Simulation summary

At the r2SCAN level, orthorhombic Ni1 Pd1 Pt2 V2 (space group Pmm2) shows a conventional cell volume (6 atoms) of 81.40 Å³.

At the r2SCAN level, tetragonal Ni5 Pt4 (space group I4/m) shows a conventional cell volume of 236.6 Å³ and a number of formula units Z of 2.

According to PBE, hexagonal As1 Li8 Mg1 (space group P6₃mc) has a conventional cell volume of 364.8 Å³ and a number of formula units Z of 2.

At the r²SCAN+rVV10 level, orthorhombic Ge1 Pd1 S1 (space group Pca2₁) shows a conventional cell volume of 204.7 Å³ and a number of atoms in the cell of 12.

According to HSE06, monoclinic Ge4 Ni1 Pd5 (space group Pm) has a conventional cell volume (Z = 1) of 153.6 Å³.

At the r2SCAN level, tetragonal Fe1 La2 N2 (space group I4/mmm) shows a conventional cell volume of 176.1 Å³ and a number of formula units Z of 2.

At the HSE06 level, orthorhombic Lu₂Mo₃O₁₂ shows a conventional cell volume (68 atoms) of 1378 Å³.

At the PBE+D3(BJ) level, monoclinic Hf1 S1 Se1 (space group C2/m) (remark: doubtful: it relaxed to a cell whose proportions differ from the given one's by over 8%) shows a conventional cell volume of 275.2 Å³ and a number of atoms in the cell of 12.

According to PBE, Nb3Sb (space group Pm-3n) has a conventional cell volume of 148.2 Å³, a number of atoms in the cell of 8 and a volume per atom of 18.53 Å³.

According to PET-OMat-S (machine-learned potential), orthorhombic C1 Hf2 N1 (space group Pmma) has a conventional cell volume of 97.08 Å³ and a number of atoms in the cell of 8.

At the r²SCAN+rVV10 level, cubic Pt (space group Fm3̄m) shows a conventional cell volume (4 atoms) of 60.45 Å³ and a volume per atom of 15.11 Å³.

According to PBEsol, orthorhombic InS (space group Pnnm) has a conventional cell volume (8 atoms) of 183.5 Å³.

At the PBE level, rock-salt ScN (space group Fm-3m) shows a conventional cell volume (Z = 4) of 91.90 Å³.

At the r2SCAN level, triclinic Ba1 Bi1 Si1 (space group P1) shows a conventional cell volume of 887.5 Å³, a number of formula units Z of 8 and a volume per atom of 36.98 Å³.

According to r²SCAN+D4, triclinic Cl3 N1 W1 (space group P1̄) has a conventional cell volume of 503.6 Å³, a number of atoms in the cell of 20 and a volume per atom of 25.18 Å³.

At the SevenNet-0 (machine-learned potential) level, trigonal Al2 C1 N1 Ti4 (space group P3̄m1) shows a conventional cell volume (8 atoms) of 109.2 Å³.

At the r²SCAN+U level, rhombohedral Cr3 Lu2 O12 (space group R32) shows a conventional cell volume (hexagonal axes) of 958.8 Å³ and a number of formula units Z of 3.

At the r2SCAN level, tetragonal Ag1 Mn4 Pd1 (space group P4/mmm) shows a conventional cell volume of 91.38 Å³ and a number of atoms in the cell of 6.

According to r2SCAN, cubic Cu3 Hf1 Li1 Se4 (space group P4̄3m) has a conventional cell volume of 194.7 Å³ and a number of atoms in the cell of 9.

According to mBEEF, orthorhombic Ge2 Mg1 S2 Se1 (space group Immm) has a conventional cell volume (Z = 2) of 240.4 Å³.

At the MACE-MPA-0 (machine-learned potential) level, Y3ScIn4 (space group P4/mmm) shows a conventional cell volume of 208.1 Å³ and a number of atoms in the cell of 8.

According to SCAN, tetragonal In1 Mn2 N1 Ru1 (space group P4/mmm) (remark: doubtful) has a conventional cell volume of 66.32 Å³ and a number of formula units Z of 1.

According to MACE-MPA-0 (machine-learned potential), tetragonal Ru5 Ta1 Ti4 (space group P4/mmm) has a conventional cell volume of 148.1 Å³ and a number of formula units Z of 1.

At the PBEsol level, tetragonal Al2 Fe1 Rh3 (space group P4/mmm) shows a conventional cell volume of 78.39 Å³, a number of atoms in the cell of 6 and a volume per atom of 13.06 Å³.